Simulation summary

We ran r²SCAN+U on cobalt pyrophosphate [P21/c, #14] and found that its average frequency weighted by the Co partial VDOS is 189 cm-1, its average frequency weighted by the P partial VDOS is 646 cm-1 and its average frequency weighted by the O partial VDOS is 523 cm-1.
When CdI2-type zirconium ditelluride is calculated with r²SCAN+rVV10, the average frequency weighted by the Zr partial VDOS is 129 cm-1 and the average frequency weighted by the Te partial VDOS is 106 cm-1.
When BaCu4TiO(PO4)4 [P4212, #90] is calculated with r²SCAN, the average frequency weighted by the Ba partial VDOS is 89 cm-1, the average frequency weighted by the Cu partial VDOS is 210 cm-1, the average frequency weighted by the Ti partial VDOS is 354 cm-1, the average frequency weighted by the P partial VDOS is 634 cm-1 and the average frequency weighted by the O partial VDOS is 512 cm-1.
We ran r²SCAN on Sr2InF7 [P21/c] and found that its average frequency weighted by the Sr partial VDOS is 142 cm-1, its average frequency weighted by the In partial VDOS is 184 cm-1 and its average frequency weighted by the F partial VDOS is 276 cm-1.
We ran r²SCAN on HZO [P-1, #2] and found that its average frequency weighted by the Hf partial VDOS is 165 cm-1, its average frequency weighted by the Zr partial VDOS is 238 cm-1 and its average frequency weighted by the O partial VDOS is 457 cm-1.
We ran r²SCAN on beta-iron monoboride and found that its average frequency weighted by the Fe partial VDOS is 246 cm-1 and its average frequency weighted by the B partial VDOS is 583 cm-1.
When Y2MgTe4 [C2/m, #12] is calculated with r²SCAN+rVV10, the average frequency weighted by the Y partial VDOS is 134 cm-1, the average frequency weighted by the Mg partial VDOS is 178 cm-1 and the average frequency weighted by the Te partial VDOS is 99 cm-1.
When strontium tantalum oxynitride [Cc, #9] is calculated with r²SCAN, the average frequency weighted by the Sr partial VDOS is 129 cm-1, the average frequency weighted by the Ta partial VDOS is 180 cm-1, the average frequency weighted by the O partial VDOS is 394 cm-1 and the average frequency weighted by the N partial VDOS is 517 cm-1.
When SrAg2SnF8 [P2/m] is calculated with r²SCAN, the average frequency weighted by the Ag partial VDOS is 82 cm-1, the average frequency weighted by the Sr partial VDOS is 126 cm-1, the average frequency weighted by the Sn partial VDOS is 207 cm-1 and the average frequency weighted by the F partial VDOS is 275 cm-1.